Calculated properties

RuFe3Sc2 (P63/mmc) by r²SCAN → mass density 6.56 g/cm3, energy relative to the most stable decomposition products 21 meV/atom, E_coh 4.98 eV per atom, DOS at the Fermi level 0.44 per eV per atom
ordered Hf0.5Ti2.5Mn2 (P4/mmm) by r²SCAN → mass density 7.09 g/cm3
GeI3 (R-3) by r²SCAN+rVV10 → mass density 4.45 g/cm3, energy relative to the most stable decomposition products 0 meV/atom, E_coh 2.38 eV per atom
CuTbTe2 (P3m1) by r²SCAN+rVV10 → mass density 7.15 g/cm3, energy relative to the most stable decomposition products 26 meV/atom